Calculated properties

BaAgZnGa₂ (I4̄m2) was studied in DFT-r2SCAN, where its interband imaginary permittivity ε″ at 0.5 eV equals 72, its interband imaginary permittivity ε″ at 0.75 eV equals 36, its interband imaginary permittivity ε″ at 1 eV equals 24, its interband imaginary permittivity ε″ at 1.25 eV equals 21, its interband imaginary permittivity ε″ at 1.5 eV equals 18 and its interband imaginary permittivity ε″ at 2 eV equals 16.
Within DFT-r2SCAN, ScCo2As2 (P4/nmm) is found to have an interband imaginary permittivity ε″ at 0.5 eV of 41, an interband imaginary permittivity ε″ at 0.75 eV of 26, an interband imaginary permittivity ε″ at 1 eV of 23, an interband imaginary permittivity ε″ at 1.25 eV of 21, an interband imaginary permittivity ε″ at 1.5 eV of 17 and an interband imaginary permittivity ε″ at 2 eV of 20.